PBEsol run on Sb3GaS4Te2 (Cm) finished: unit-cell volume (20 atoms) = 623.5 Å³
r²SCAN run on FrKAlAgCl₆ (#216) finished: unit-cell volume = 1051 Å³, number of formula units Z = 4, volume per atom = 26.27 Å³